- Co3Ag2Cu2 (#8), at 5 GPa: PBEsol+DMFT Sommerfeld parameter γ 102.13 mJ/(mol K²)
- CoIr5Cu2Al6 (#6): PBEsol+DMFT Sommerfeld parameter γ 21.99 mJ/(mol K²)